DFT results

* C4H5ON2I (P-1): r²SCAN+rVV10 mean Bader charge (C) 0.36 e, mean Bader charge (H) 0.22 e, mean Bader charge (O) -0.81 e, mean Bader charge (N) -0.97 e, mean Bader charge (I) 0.21 e
* Cs3Er2Br9 (R-3c): r²SCAN+rVV10 bulk over shear modulus 2.00, longitudinal sound speed 2.38 km/s, transverse sound speed 1.30 km/s, mean sound speed 1.45 km/s, Debye temperature 131 K, minimum lattice thermal conductivity 0.26 W/(m K)
* Rb3Pb2MnF9 (P-3m1): r²SCAN+U sizes of spin moments (with spin-orbit coupling, Mn) 4.24 μB, net spin moment (with spin-orbit coupling) 5.00 μB per formula unit
* Ag4SiO4 (silver orthosilicate) (P42/n), Si vacancy, in equilibrium with the phases into which the crystal would decompose: r²SCAN with HSE06 band edges (remark: further charges may be stable) formation energy with Fermi level at valence band top (charge +1) 3.40 eV, formation energy with Fermi level at valence band top (charge 0) 4.13 eV, formation energy with Fermi level at valence band top (charge -1) 4.96 eV, formation energy with Fermi level at valence band top (charge -2) 5.50 eV, formation energy with Fermi level at valence band top (charge -3) 7.20 eV, formation energy with Fermi level at valence band top (charge -4) 9.64 eV
* Ba2MgGa2As4 (C2/m): r²SCAN+rVV10 rms displacement at 298 K (Ba, a) 0.110 Å, rms displacement at 298 K (Ba, b) 0.109 Å, rms displacement at 298 K (Ba, c) 0.120 Å, rms displacement at 298 K (Mg, a) 0.200 Å, rms displacement at 298 K (Mg, b) 0.108 Å, rms displacement at 298 K (Mg, c) 0.111 Å
* Y3Sc2AlN6 (C2/m): HSE06 formation energy -1.67 eV/atom
* Ba3In11 (Immm): r2SCAN volume 30.1 Å³/atom
* PbB2SnO6 (R-3), +3% uniaxial strain along [0001], other dimensions held: HSE06 calculated band gap 4.93 eV
* MgIrAgIn (F-43m): LDA density of states within about 0.2 eV of the Fermi level 0.404 states/eV per atom, mean Fermi velocity 7.848 10⁵ m/s
* ordered Ba1.5Sr1.5Au2 (Amm2): r2SCAN states at the Fermi level per eV per atom of its element (Ba 5d) 0.85, states at the Fermi level per eV per atom of its element (Sr 4d) 0.69, states at the Fermi level per eV per atom of its element (Au 5d) 0.037
* AlB2-type chromium diboride: r2SCAN mean on site force constant (Cr) 199 N/m, mean on site force constant (B) 298 N/m
* ordered ZrS0.5Se1.5 (Pmn21): r²SCAN0 calculated band gap 2.11 eV